DFT results

With r²SCAN, we obtain for Zr4C3P in P63/mmc, hexagonal a Zr 4d orbital occupancy per atom of 2.8, a C 2p orbital occupancy per atom of 3.3, a centre of gravity of the occupied C 2p states with respect to the Fermi energy of -2.92 eV, a P 3p orbital occupancy per atom of 3.8 and a centre of gravity of the occupied P 3p states with respect to the Fermi energy of -3.14 eV.
With r2SCAN+U+rVV10, we obtain for CrCl3·6H2O in C2/c, monoclinic a Cl 3p orbital occupancy per atom of 5.6 and a chlorine 3p band centre (filled states only, valence band top at zero) of -1.34 eV.
With r²SCAN, we obtain for Sc3MgPd2 in P4/mmm a Sc 3d orbital occupancy per atom of 1.8, a centre of gravity of the occupied Sc 3d states with respect to the Fermi energy of -1.92 eV, a Pd 4d orbital occupancy per atom of 9.3 and a centre of gravity of the occupied Pd 4d states with respect to the Fermi energy of -3.73 eV.
Calculations on TiPdAgAl in F-43m, cubic with r²SCAN yield an Al 3p orbital occupancy per atom of 2.7 and a centre of gravity of the occupied Al 3p states with respect to the Fermi energy of -3.18 eV.
With r²SCAN, we obtain for MgAg2ZnGa in P3m1 a Ga 4p orbital occupancy per atom of 3.0 and a centre of gravity of the occupied Ga 4p states with respect to the Fermi energy of -2.70 eV.
Calculations on Y4RhBi in P21/m with r²SCAN yield an Y 4d orbital occupancy per atom of 2.0, a centre of gravity of the occupied Y 4d states with respect to the Fermi energy of -1.70 eV, a Rh 4d orbital occupancy per atom of 8.4, a centre of gravity of the occupied Rh 4d states with respect to the Fermi energy of -2.69 eV, a Bi 6s orbital occupancy per atom of 1.6 and a centre of gravity of the occupied Bi 6s states with respect to the Fermi energy of -11.29 eV.
With r²SCAN, we obtain for LaRhPdIn2 in P4/nmm, tetragonal a La 5d orbital occupancy per atom of 1.9, a centre of gravity of the occupied La 5d states with respect to the Fermi energy of -2.34 eV, a La 4f orbital occupancy per atom of 0.2, a centre of gravity of the occupied La 4f states with respect to the Fermi energy of -1.64 eV, a Pd 4d orbital occupancy per atom of 9.3 and a centre of gravity of the occupied Pd 4d states with respect to the Fermi energy of -3.21 eV.
Calculations on CsFe2Br8 in C2/m, monoclinic with r2SCAN+U+rVV10 yield a Cs 5p orbital occupancy per atom of 6.0, a centre of gravity of the occupied Cs 5p states with respect to the Fermi energy of -6.68 eV, a Fe 3d orbital occupancy per atom of 5.9, a centre of gravity of the occupied Fe 3d states with respect to the Fermi energy of -5.48 eV, a Br 4p orbital occupancy per atom of 5.4 and a centre of gravity of the occupied Br 4p states with respect to the Fermi energy of -1.49 eV.
Calculations on C5H5NICl in P-1 with r2SCAN+rVV10 yield a C 2p orbital occupancy per atom of 2.5, a carbon 2p band centre (filled states only, valence band top at zero) of -5.88 eV, a H 1s orbital occupancy per atom of 0.6, a hydrogen 1s band centre (filled states only, valence band top at zero) of -6.88 eV, a N 2p orbital occupancy per atom of 2.8 and a nitrogen 2p band centre (filled states only, valence band top at zero) of -7.11 eV.
Calculations on SrPdAgSb2 in I-4m2, tetragonal with r2SCAN+rVV10 yield a Sb 5p orbital occupancy per atom of 3.9 and a centre of gravity of the occupied Sb 5p states with respect to the Fermi energy of -3.41 eV.
With r2SCAN+U, we obtain for Rb2Pu3AsO12 in P-1, triclinic a Rb 4p orbital occupancy per atom of 6.0, a rubidium 4p band centre (filled states only, valence band top at zero) of -10.28 eV, a Pu 6d orbital occupancy per atom of 1.6, a plutonium 6d band centre (filled states only, valence band top at zero) of -3.99 eV, a Pu 5f orbital occupancy per atom of 4.7 and a plutonium 5f band centre (filled states only, valence band top at zero) of -2.17 eV.
Calculations on Ba2LaCu6 in P6/mmm with r²SCAN yield a Ba 5p orbital occupancy per atom of 6.0, a centre of gravity of the occupied Ba 5p states with respect to the Fermi energy of -13.65 eV, a La 5d orbital occupancy per atom of 2.3, a centre of gravity of the occupied La 5d states with respect to the Fermi energy of -2.29 eV, a La 4f orbital occupancy per atom of 0.2 and a centre of gravity of the occupied La 4f states with respect to the Fermi energy of -1.95 eV.
With r2SCAN+rVV10, we obtain for C6H17GeN3S3 in P-1, triclinic a Ge 4p orbital occupancy per atom of 2.1, a germanium 4p band centre (filled states only, valence band top at zero) of -5.10 eV, a C 2p orbital occupancy per atom of 2.8, a carbon 2p band centre (filled states only, valence band top at zero) of -5.92 eV, a S 3p orbital occupancy per atom of 4.7 and a sulfur 3p band centre (filled states only, valence band top at zero) of -1.33 eV.
With r2SCAN+rVV10, we obtain for Ag2PoAt in P-1 an Ag 4d orbital occupancy per atom of 9.9, a centre of gravity of the occupied Ag 4d states with respect to the Fermi energy of -4.35 eV, a Po 6p orbital occupancy per atom of 4.4, a centre of gravity of the occupied Po 6p states with respect to the Fermi energy of -3.07 eV, an At 6p orbital occupancy per atom of 5.4 and a centre of gravity of the occupied At 6p states with respect to the Fermi energy of -2.91 eV.
Calculations on Li4V2F9 in P-3c1, trigonal with r2SCAN+U yield a V 3d orbital occupancy per atom of 3.2, a vanadium 3d band centre (filled states only, valence band top at zero) of -1.75 eV, a F 2p orbital occupancy per atom of 5.7 and a fluorine 2p band centre (filled states only, valence band top at zero) of -5.41 eV.
With r²SCAN, we obtain for SrPdGe in P21/c, monoclinic a Pd 4d orbital occupancy per atom of 9.4, a centre of gravity of the occupied Pd 4d states with respect to the Fermi energy of -3.48 eV, a Ge 4s orbital occupancy per atom of 1.6, a centre of gravity of the occupied Ge 4s states with respect to the Fermi energy of -8.60 eV, a Ge 4p orbital occupancy per atom of 3.3 and a centre of gravity of the occupied Ge 4p states with respect to the Fermi energy of -2.51 eV.
With r²SCAN, we obtain for TiCoIrPt in Pmmm, orthorhombic a Ti 3d orbital occupancy per atom of 2.9, a centre of gravity of the occupied Ti 3d states with respect to the Fermi energy of -2.90 eV, a Co 3d orbital occupancy per atom of 7.7, a centre of gravity of the occupied Co 3d states with respect to the Fermi energy of -2.39 eV, an Ir 5d orbital occupancy per atom of 8.0 and a centre of gravity of the occupied Ir 5d states with respect to the Fermi energy of -3.27 eV.
Calculations on C10H18N4O3 in Cmcm, orthorhombic with r2SCAN+rVV10 yield a N 2p orbital occupancy per atom of 3.3 and a nitrogen 2p band centre (filled states only, valence band top at zero) of -3.88 eV.
Calculations on ZrNb4Mn5 in P4/mmm, tetragonal with r²SCAN yield a Zr 4d orbital occupancy per atom of 3.3, a centre of gravity of the occupied Zr 4d states with respect to the Fermi energy of -1.87 eV, a Nb 4d orbital occupancy per atom of 4.3, a centre of gravity of the occupied Nb 4d states with respect to the Fermi energy of -2.73 eV, a Mn 3d orbital occupancy per atom of 5.8 and a centre of gravity of the occupied Mn 3d states with respect to the Fermi energy of -2.27 eV.
Calculations on Sc4TiSb5 in I4/mmm, tetragonal with r²SCAN yield a Sc 3d orbital occupancy per atom of 1.8, a centre of gravity of the occupied Sc 3d states with respect to the Fermi energy of -2.35 eV, a Ti 3d orbital occupancy per atom of 2.8, a centre of gravity of the occupied Ti 3d states with respect to the Fermi energy of -1.96 eV, a Sb 5s orbital occupancy per atom of 1.6 and a centre of gravity of the occupied Sb 5s states with respect to the Fermi energy of -9.57 eV.
Calculations on HgBiSb in C2/m, monoclinic with r2SCAN+rVV10 yield a Sb 5s orbital occupancy per atom of 1.8, a centre of gravity of the occupied Sb 5s states with respect to the Fermi energy of -9.10 eV, a Sb 5p orbital occupancy per atom of 3.5 and a centre of gravity of the occupied Sb 5p states with respect to the Fermi energy of -2.71 eV.
With r²SCAN, we obtain for Ca2Ag5Zn12 in R-3m, rhombohedral an Ag 4d orbital occupancy per atom of 9.9, a centre of gravity of the occupied Ag 4d states with respect to the Fermi energy of -5.33 eV, a Zn 3d orbital occupancy per atom of 10 and a centre of gravity of the occupied Zn 3d states with respect to the Fermi energy of -7.59 eV.
With r²SCAN, we obtain for Y2TiIr3 in P63/mmc, hexagonal an Y 4d orbital occupancy per atom of 2.2, a centre of gravity of the occupied Y 4d states with respect to the Fermi energy of -2.70 eV, a Ti 3d orbital occupancy per atom of 2.8, a centre of gravity of the occupied Ti 3d states with respect to the Fermi energy of -2.46 eV, an Ir 5d orbital occupancy per atom of 8.0 and a centre of gravity of the occupied Ir 5d states with respect to the Fermi energy of -3.03 eV.
With r²SCAN, we obtain for KLaCr2O8 in P21/c, monoclinic a K 3p orbital occupancy per atom of 6.0, a potassium 3p band centre (filled states only, valence band top at zero) of -10.43 eV, a La 5d orbital occupancy per atom of 1.0, a lanthanum 5d band centre (filled states only, valence band top at zero) of -2.79 eV, a La 4f orbital occupancy per atom of 0.2 and a lanthanum 4f band centre (filled states only, valence band top at zero) of -1.74 eV.